Simulation summary

| Compound | Symmetry | System | Theory | Result |
|---|---|---|---|---|
| cubic CeNH | F-43m | - | HSE06 | calculated band gap 2.59 eV |
| trigonal Y2ZrN3 | P-3m1 | under 16 GPa pressure | r2SCAN | volume 12.7 Å³ per atom |
| monoclinic AgMo3O6(PO4)2 | P21/m | - | r2SCAN+U | field gradient Vzz (Ag) -0.77 ×10²¹ V/m²; field gradient's asymmetry (Ag) 0.24 |
| monoclinic Cd2ZnTe3 | Cc | Al incorporated on the Zn sublattice (Al_Zn), at the chemical potential limit most favorable to the defect | r2SCAN+rVV10 with HSE06 band edges | formation energy with Fermi level at valence band top (charge +1) -0.95 eV; formation energy with Fermi level at valence band top (charge 0) 0.80 eV; formation energy with Fermi level at valence band top (charge -1) 3.30 eV |